DFT results

Zn2SiO4-V [Imma] / PET-OMAD-S (machine-learned potential) / conventional cell volume (Z = 8) 554.5 Å³
thortveitite-type Sc2Si2O7 / LDA / conventional cell volume 244.7 Å³ / number of atoms in the cell 22 / volume per atom 11.12 Å³
orthorhombic CdAg2SiS2Se2 [Fmm2, no. 42] / PET-OMat-S (machine-learned potential) / conventional cell volume (Z = 4) 786.8 Å³
Ni2Cu3 [P-3m1] / PBEsol / conventional cell volume 61.39 Å³ / number of atoms in the cell 5
monoclinic TaV2TiO8 [Pm, no. 6] / r²SCAN / conventional cell volume 127.7 Å³ / number of atoms in the cell 12
tetragonal Ti8Si [I4/mmm, no. 139] / r²SCAN / conventional cell volume 296.3 Å³ / number of atoms in the cell 18
tetragonal Bi2HgAc [P4/mmm, no. 123] / r2SCAN+rVV10 / conventional cell volume (4 atoms) 123.8 Å³
rhombohedral Hg5Mg2S7 [R3m, no. 160] / HSE06 / conventional cell volume (hexagonal axes, 42 atoms) 1050 Å³
rhombohedral TiZnLu2O6 [R-3, no. 148] / LDA / conventional cell volume (hexagonal axes, 30 atoms) 335.1 Å³ / volume per atom 11.17 Å³
K2MnRhH6 [Fm-3m] / r²SCAN / conventional cell volume 460.0 Å³ / number of atoms in the cell 40
TaIrCo [P63/mmc] / r²SCAN / conventional cell volume (6 atoms) 82.69 Å³ / volume per atom 13.78 Å³
tetragonal YSi2 / SevenNet-l3i5 (machine-learned potential) / conventional cell volume (12 atoms) 233.0 Å³ / volume per atom 19.42 Å³